Simulation summary

Within r2SCAN meta-GGA, ordered Sc₀.₇₅In₀.₂₅N (Pm3̄m) (at 2.5 gigapascals) is found to have a computed energy band gap of 0.81 eV. C₇H₃ClN₂O₂ (P1̄) was studied in r²SCAN+D3(BJ)-ATM, where its computed energy band gap equals 2.88 eV. Ba₂CdBr₆ (barium cadmium bromide) (P2₁/c) was studied in r²SCAN+rVV10 shifted to the HSE06 gap, where its refractive index n along [100] at λ = 589 nm equals 1.93, its RI at 589 nm (along b) equals 1.95 and its refractive index at 589 nm normal to the ab plane equals 1.95. A cobalt-on-gallium substitution in ordered Ga₀.₅Al₀.₅Sb (P4̄m2) (in the growth environment that most promotes this defect) was studied in r²SCAN+rVV10 with HSE06 band edges, where its defect formation energy of the 0 charge state for E_F at the valence band edge equals 2.01 eV, its defect formation energy of the -1 charge state for E_F at the valence band edge equals 2.10 eV and its defect formation energy of the -2 charge state for E_F at the valence band edge equals 3.34 eV.